Computed values

Compound & Space group & Case & Method & Result \\
\hline
cubic ordered Mg$_{0.75}$Hg$_{0.25}$S & P-43m, no. 215 & Sb dopant on a S site & the study of a defect (r2SCAN, along one configuration coordinate) & width of the defect's emission band at half its height, at 300 K 0.40 eV; defect's Huang-Rhys factor 14.3 \\
monoclinic Li$_{5}$TaO$_{5}$ & C2/m, no. 12 & Sn dopant on a Ta site & the study of a defect (r2SCAN, along one configuration coordinate) & width of the defect's emission band at half its height, at 300 K 0.77 eV; defect's Huang-Rhys factor 21.8 \\
orthorhombic Ba$_{3}$ScBi$_{3}$ & Cmce, no. 64 & Ag dopant on a Sc site & the study of a defect (r2SCAN+rVV10, along one configuration coordinate) & width of the defect's emission band at half its height, at 300 K 0.22 eV; defect's Huang-Rhys factor 15.0 \\
monoclinic Cu$_{2}$SiS$_{3}$ & - & As dopant on a S site & the study of a defect (r2SCAN, along one configuration coordinate) & width of the defect's emission band at half its height, at 300 K 0.19 eV \\
cubic ordered In$_{0.25}$Al$_{0.75}$As & P-43m, no. 215 & Co dopant on an Al site & the study of a defect (r2SCAN, along one configuration coordinate) & width of the defect's emission band at half its height, at 300 K 0.26 eV; defect's Huang-Rhys factor 7.9 \\
cinnabar (mercury sulfide) & P3$_{2}$21, no. 154 & Ag dopant on a Hg site & the study of a defect (r2SCAN+rVV10, along one configuration coordinate) & width of the defect's emission band at half its height, at 300 K 0.32 eV; defect's Huang-Rhys factor 18.7 \\